First-principles data

compound, symmetry, case, functional, remark, E_vac − E_CBM [eV]
BiGeTe3, P-31m, "(10-12) slab, Te termination above BiGe, Te, Te and Te, from the bulk band edges", r2SCAN+rVV10, -, 4.5
SrRu2O6, P-31m, "(11-20) slab, 5.2 Å film", HSEsol, -, 5.0
AgHg2AlTe4, I-42m, "(110) slab, AgAlTe2 termination above Te, from the bulk band edges", HSE06 hybrid DFT, -, 4.5
SrHgO2, R-3m, "(11-20) slab, 11.5 Å film", r2SCAN meta-GGA, -, 2.1
α-quartz GeO2, -, "(10-10) slab, Ge termination above O, from the bulk band edges", HSE06 hybrid DFT, -, 5.5
Ge8Se7S, P-1, "(1-12) slab, 4 Se termination above Se3S, from the bulk band edges", r2SCAN+rVV10, -, 4.2
Sc2Se3, Fddd, "(001) surface, ending in ScSe2 over Sc2Se2, from the bulk band edges", HSE06 hybrid DFT, -, 4.1
Co(VO)2(PO4)2, P2_1/c, "(001) slab, O termination above half a layer of P and 2 O, from the bulk band edges", HSE06 hybrid DFT, -, 4.8
InAlSbAs, P3m1, "(11-20) slab, 17.3 Å film", DFT-LDA, -, 4.6
Al5As3Sb2, Cm, "(010) slab, 4.2 Å film", PBEsol+D3, -, 3.7
Ti2Pt2AlSb, I-42d, "(101) slab, Pt termination above TiSb, from the bulk band edges", HSE06 hybrid DFT, -, 3.3
ZrNbO4, C2/m, "(100) slab, O termination above Nb, O and O, from the bulk band edges", r2SCAN meta-GGA, -, 3.9
Sr2MoO4, Pbca, "(100) slab, half a layer of O termination above Sr2MoO2, from the bulk band edges", HSE06 hybrid DFT, -, 2.5
Ga2PSb, I-42d, "(110) slab, 12.3 Å film", HSE06 hybrid DFT, -, 3.9
AgGaSeS, I2_12_12_1, "(110) slab, S termination above AgGa, from the bulk band edges", HSE06 hybrid DFT, -, 4.5
Ag2F5, P-1, "(1-10) surface, ending in Ag over 2 F, from the bulk band edges", r2SCAN meta-GGA, -, 7.6
LaAgO2, P6_3/mmc, "(10-11) slab, half a layer of La termination above O, from the bulk band edges", r2SCAN meta-GGA, -, 0.8
Ba2AlSbO6, Fm-3m, "(311) slab, half a layer of Sb termination above BaO3, from the bulk band edges", r2SCAN meta-GGA, -, 3.1
AgCdGaTe3, Cm, "(010) slab, AgCdGaTe3 termination above AgCdGaTe3, from the bulk band edges", HSE06 hybrid DFT, -, 4.4
GaRuSbO6, P4_2nm, "(110) slab, O (out of 3 O) termination above 2 O (out of 3 O) and Ga2Ru2Sb2O6, from the bulk band edges", r2SCAN meta-GGA, -, 5.7
MoN2, P6_3/mmc, "(10-12) slab, MoN2 termination above MoN2, from the bulk band edges", HSE06 hybrid DFT, -, 3.6
Pr3NbO4Cl6, P6_3/m, "(10-10) slab, Cl termination above Cl, from the bulk band edges", r2SCAN meta-GGA, 4f levels left out, 5.1
YbAgO2, R-3m, "(01-15) surface, ending in half a plane of Ag over O, from the bulk band edges", r2SCAN meta-GGA, -, 4.1
CdSiN2, Pna2_1, "(010) slab, N termination above CdSi, from the bulk band edges", HSE06 hybrid DFT, -, 3.4
Cu2Al2Te3Se, C2, "(110) slab, Te termination above Al, from the bulk band edges", HSE06 hybrid DFT, -, 3.6
rutile ZnF2, P42/mnm, "(110) surface, ending in F over Zn2F2, from the bulk band edges", r2SCAN meta-GGA, -, 4.7
PbSnSe2, P4/nmm, "(100) slab, 4.4 Å film", rev-vdW-DF2, -, 3.6
SrGa2S4, Fddd, "(011) surface, ending in S over 3 S, from the bulk band edges", r2SCAN meta-GGA, -, 3.5
SrPdO3, C222_1, "(111) slab, O termination above SrO, from the bulk band edges", r2SCAN meta-GGA, -, 3.9
Cd2GeP4, Pnma, "(100) slab, Cd2GeP2 termination above 2 P, from the bulk band edges", r2SCAN meta-GGA, -, 4.2
La3MoO7, Cmcm, "(110) surface, ending in half a plane of O over 3 O, from the bulk band edges", r2SCAN+U, -, 3.5
Ruddlesden–Popper Ba3Sn2O7, -, "(100) slab, Ba3Sn2O7 termination above Ba3Sn2O7, from the bulk band edges", HSE06 hybrid DFT, -, 1.9